Computed values

Task: estimate the LDA result for Cd4S3Se (Pmmm).
Answer: volume of the unit cell 158.4 Å³ and number of formula units Z 1

Task: estimate the r2SCAN result for HfMo15C8 (P1).
Answer: volume of the conventional unit cell 302.2 Å³, number of formula units Z 1 and volume per atom 12.59 Å³